First-principles data

With rev-vdW-DF2, we obtain for TaMoS₄ [#187] a unit cell volume (Z = 1) of 112.1 Å³.

With LDA, we obtain for Na2WBr6 [Fm-3m] a conventional cell volume of 962.9 Å³ and a number of atoms in the cell of 36.

Calculations on In₂GaAlN₄ [#6] with PET-OMat-S (machine-learned potential) yield a unit cell volume of 107.4 Å³ and a number of formula units Z of 1.

With SevenNet-l3i5 (machine-learned potential), we obtain for PbTiO3 [R-3c] a volume of the unit cell (hexagonal axes, Z = 6) of 375.3 Å³.

Calculations on Na3BiSe4 [Cmmm] with PET-OMAD-S (machine-learned potential) yield a volume of the unit cell (Z = 2) of 401.9 Å³.

With r2SCAN+rVV10, we obtain for Rb₂₄Th₁₂Se₃₇ [#1] a cell volume (73 atoms) of 2497 Å³.

Calculations on Cu₂HgSe₂ [#14] with r2SCAN+rVV10 yield a conventional cell volume of 207.6 Å³, a number of atoms in the cell of 10 and a volume per atom of 20.76 Å³.

Calculations on LaPt₂Al₂ [#129] with r²SCAN yield a unit cell volume of 194.7 Å³, a number of atoms in the cell of 10 and a volume per atom of 19.47 Å³.

With r²SCAN, we obtain for SrYRh₄ [#216] a cell volume V of 436.6 Å³, a number of formula units Z of 4 and a volume per atom of 18.19 Å³.

Calculations on Ta6W5Al [Immm] with r²SCAN yield a conventional cell volume of 403.4 Å³ and a number of atoms in the cell of 24.

Calculations on HfPdNiAl [P63mc] with r2SCAN+rVV10 yield a unit-cell volume of 123.3 Å³ and a number of formula units Z of 2.

With r²SCAN, we obtain for Sr₄N₄ClF [#5] a conventional cell volume (20 atoms) of 378.3 Å³.

Calculations on Pr₂O₂S [#164] with r2SCAN+D4 yield a cell volume V of 91.98 Å³ and a number of atoms in the cell of 5.

With r²SCAN, we obtain for Al4Si4C7 [R-3m] a unit cell volume (hexagonal axes, Z = 3) of 488.2 Å³.

Calculations on Hg5Cu3 [P4/mmm] with optB88-vdW yield a conventional cell volume (8 atoms) of 154.7 Å³.

With GGA-PBEsol, we obtain for Ba₂CuWO₆ [#225] a unit cell volume (40 atoms) of 528.4 Å³.

With r²SCAN, we obtain for Ba₂CaF₆ [#139] a unit-cell volume (Z = 2) of 302.8 Å³.

With GGA-PBEsol, we obtain for YSc₂BN₄ [#47] a volume of the conventional unit cell of 86.03 Å³ and a number of formula units Z of 1.

Calculations on HfCo3Si2 [C2/m] with r²SCAN yield a unit-cell volume of 454.3 Å³ and a number of formula units Z of 6.

Calculations on NaO₂I [#15] with MACE-MPA-0 (machine-learned potential) yield a cell volume V of 294.0 Å³ and a number of atoms in the cell of 16.

With rev-vdW-DF2, we obtain for GeSb2Te4 [R3m] a unit cell volume (hexagonal axes) of 655.1 Å³ and a number of formula units Z of 3.

Calculations on AuOF [#14] with r2SCAN+D4 yield a cell volume V of 170.5 Å³, a number of atoms in the cell of 12 and a volume per atom of 14.21 Å³.

Calculations on In(OH)₂F·H₂O [#2] with r2SCAN+rVV10 yield a cell volume (18 atoms) of 171.5 Å³.

Calculations on NaAgMn2Cl6 [R3] with r2SCAN+U yield a conventional cell volume (hexagonal axes, 30 atoms) of 681.6 Å³.

With r²SCAN, we obtain for Dy₃ReO₇ [#20] a unit cell volume of 577.3 Å³ and a number of formula units Z of 4.

With r2SCAN+U, we obtain for Mg10Ni5O16 [I4/mmm] a unit cell volume (62 atoms) of 580.3 Å³.

With PET-OMat-S (machine-learned potential), we obtain for V₃Hf₃GeSi₂ [#189] a unit cell volume of 151.4 Å³ and a number of atoms in the cell of 9.

Calculations on TlCoW2O8 [P1] with PBE+U yield a conventional cell volume of 220.1 Å³ and a number of formula units Z of 1.

Calculations on HfSiS₄ [#141] with MACE-MPA-0 (machine-learned potential) yield a unit-cell volume of 507.6 Å³ and a number of atoms in the cell of 24.

With GGA-PBEsol, we obtain for Pd₅Sn [#155] a unit cell volume (hexagonal axes, 18 atoms) of 275.1 Å³.

Calculations on PdHg₂ [#164] with r²SCAN yield a cell volume of 59.10 Å³ and a number of atoms in the cell of 3.

With r2SCAN+rVV10, we obtain for AgCuZnSiTe₄ [#82] a unit cell volume (16 atoms) of 443.8 Å³.